Simulation summary

When indium oxide (space group Pmma) is calculated with DFT-r2SCAN (remark: doubtful), the ⟨ε_∞⟩ is 4.638 and the n_avg (long-wavelength limit, mean over directions) is 2.154. Measurements on In2O3 (Ia-3) find an electronic permittivity of 4.5 and a refractive index of 2.05 (298 K, at photon energy near the band gap).
When a Sc₃SbTe₂(101̄1) slab (space group R3̄m) is calculated with r2SCAN+rVV10, the specific surface energy is 1.03 J m-2.
When the a-Tb₀.₆Sc₀.₄O₁.₅/4H-SiC insulator-semiconductor interface is calculated with DFT-r2SCAN (remark: a learned potential made the glass), the insulator density is 6.415 g/cc and the electronic dielectric constant of the gate insulator is 3.950.
When K2W3O9(TeO3) (space group P21/c) is calculated with r2SCAN shifted to the HSE06 gap, the refractive index extrapolated to infinite wavelength is 2.06, the high-frequency relative permittivity is 4.22, the real part of the complex refractive index at 589 nm is 2.12, the Δn (long-wavelength limit) is 0.030, the birefringence Δn at 589 nm is 0.029 and the Abbe's number is 21.
When CdZn₂STe₂ (space group I4̄m2) (-1.5% uniaxial strain along [001]) is calculated with DFT-PBEsol, the minimum optical phonon frequency ω_min at the Γ point (imaginary modes negative) is 37.06 cm-1.
When Ba₄Y₂Cu₅O₁₄ (space group Cm) is calculated with DFT-HSE06, the maximum absolute site-projected moment within Cu spheres is 0.61 μ_B.
When SrGe₂F₆ (space group C2/m) is calculated with r2SCAN+rVV10, the electron density-of-states effective mass is 1.5 m_0, the effective DOS N_c (T = 300 K) is 4.4e+19 per cm³, the E_CB2 − E_CB1 is 0.70 eV, the m_h* is 4.2 m_0, the hole density-of-states effective mass is 7.8 m_0 and the effective density of states for holes at T = 300 K is 5.5e+20 per cm³.
We ran vdW-DF3-opt1 on BSF (space group P2₁/m) and found that its formation enthalpy is -1.55 eV atom⁻¹.
When an ordered Ga₀.₂Al₀.₈As(100) slab (space group I4̄m2) (8.0 Å film) is calculated with DFT (LDA) (remark: doubtful: it includes the strain energy of another functional's geometry), the specific surface energy is 0.87 J m-2.
When La₆YAl (space group P4/mmm) is calculated with DFT-r2SCAN, the average interband contribution to Im(ε) in the 800–2500 nm range is 62.
When Na₂PtS₂ (space group Cmc2₁) is calculated with DFT-r2SCAN, the RMS atomic displacement (S, a axis, 298 K) is 0.087 Å, the √⟨u_b²⟩ of S at 298 K is 0.115 Å and the rms vibrational amplitude of sulfur in the c direction at 298 K is 0.102 Å.
We ran DFT-r2SCAN on Ba₂LaIrO₆ (space group C2/m) and found that its N_5d(E_F) of Ba in states/(eV·Ba atom) is 0.070, its N_5d(E_F) of La in states/(eV·La atom) is 0.13, its N_4f(E_F) of La in states/(eV·La atom) is 0.046, its N_5d(E_F) of Ir in states/(eV·Ir atom) is 1.89 and its N_2p(E_F) of O in states/(eV·O atom) is 0.19.
When SnCoGe (space group F4̄3m) is calculated with PET-OMat-S (machine-learned potential), the Voigt–Reuss–Hill shear modulus is 31.89 GPa, the Young's modulus (Voigt–Reuss–Hill average) is 86.79 GPa, the C11 is 159.7 GPa, the C12 is 76.19 GPa, the C44 is 26.60 GPa and the polycrystalline Poisson's ratio ν (Hill average) is 0.361.
We ran DFT-r2SCAN on Ba₃Ca(CN₂)N₂ (space group Pnma) and found that its conduction-band effective mass along b is 0.56 m_0, its effective electron mass in the a direction is 1.4 m_0 and its conduction-band effective mass along c is 1.5 m_0.
When ordered LiBaSb₀.₅As₀.₅ (space group P6̄m2) is calculated with DFT-PBEsol, the minimum optical phonon frequency ω_min at the Γ point (imaginary modes negative) is 62.99 cm-1.
When In₇P₆Sb (space group Cm) is calculated with DFT-HSE06, the calculated occupied-unoccupied gap is 0.080 eV.
We ran r2SCAN with spin–orbit coupling on ordered Ga₀.₅Al₀.₅Te (space group P6̄m2) (remark: The undoped crystal's own electrons and holes change the coefficient by 10 μV/K or more up to 10¹⁸ per cm³ at 900 K, and the second set's often at heavier doping and lower temperature too. Those values hang on the gap, and on giving electrons and holes the same relaxation time. r2SCAN usually makes a gap too narrow. HSE06 gives these bands a gap of 1.10 eV) and found that its intrinsic Seebeck coefficient at 600 K is 33 uV/K.
When MgZn₂Te₃ (space group Imm2) is calculated with r2SCAN+rVV10, the modulus of rigidity is 20 GPa and the E-modulus is 52 GPa.
We ran DFT-r2SCAN on Ba₆Ag₅ (space group Immm) and found that its unscreened Drude plasma energy is 3.10 eV, its minimum unscreened plasma energy over polarizations is 2.83 eV, its lowest volume plasmon energy E_p is 1.97 eV, its width Δ(ħω) of the transparency band above the plasmon is 0.00 eV, its solar absorptance of an opaque sample is 48 % and its T_lum (film thickness 10 nm) is 55 %.
We ran DFT-r2SCAN on BaPt2Cu (space group R-3m) and found that its avg. Bader charge (Ba) is 1.34 e, its avg. Bader charge (Pt) is -0.74 e and its avg. Bader charge (Cu) is 0.13 e.
We ran DFT-r2SCAN on SrRh₆B₄ (space group P6/mmm) and found that its V/N is 14.1 A^3/atom.
When La₂Pt₄CuSi₃ (space group P4̄m2) is calculated with DFT-r2SCAN, the product of resistivity and electron mean free path along the least favourable axis is 53.1 ×10⁻¹⁶ Ω m².
When LaCoCuP₂ (space group I4̄m2) is calculated with DFT-r2SCAN, the magnetic moment is 0.00 μB/atom.
When TlCo2SbCl8 (space group C2/m) is calculated with r2SCAN+U+rVV10, the V/N is 27.6 A^3/atom.